Ba<sub>3</sub>Ir<sub>2</sub>H<sub>12</sub> in P-3m1, trigonal | DFT-r2SCAN | vibrational Helmholtz free energy at 50 K: 150 meV/atom | vibrational Helmholtz free energy at 100 K: 148 meV/atom | vibrational Helmholtz free energy at 200 K: 137 meV/atom | vibrational Helmholtz free energy at 298 K: 122 meV/atom | vibrational Helmholtz free energy at 600 K: 52 meV/atom | vibrational Helmholtz free energy at 1000 K: -82 meV/atom